First-principles data

Crystal, Space group, Functional, Result
FeB-type TiSi, "Pnma, #62", r2SCAN, cell volume 117.9 Å³; number of atoms in the cell 8
Pd7InAs2Te2, "I4/mmm, #139", r2SCAN, cell volume 462.7 Å³; number of atoms in the cell 24
Ta3Pd2PtIn3, "P-62m, #189", r2SCAN, cell volume (9 atoms) 159.1 Å³; volume per atom 17.68 Å³
CrSn2, "I4/mmm, #139", HSE06, cell volume (Z = 2) 109.4 Å³